Within r2SCAN (on a learned potential's structures, which DFT didn't relax again where its forces were small, with any size correction from that potential's own relaxations), O12Tm4Zr3 in P-1 (ion: O, by: vacancy, directions: 1) is found to have an O vacancy migration barrier along the lowest-energy path of 0.72 eV.